Calculations on W4MoC5 in Amm2, #38 with r2SCAN+SOC yield an energy of formation of -0.2 eV per atom.

With r2SCAN+rVV10 with HSE06 band edges, we obtain for Fm-3m CaF2(110) on F-43m ZnSe(110) a valence offset (film less substrate) of -4.59 eV and a conduction offset (film less substrate) of 2.56 eV.